First-principles data

CuPdAu7 (P-31m)
functional: r2SCAN meta-GGA
cell volume V: 300.4 Å³
number of atoms in the cell: 18

WFeBi2 (P3)
functional: r2SCAN+rVV10
cell volume V (Z = 20): 1979 Å³
volume per atom: 24.74 Å³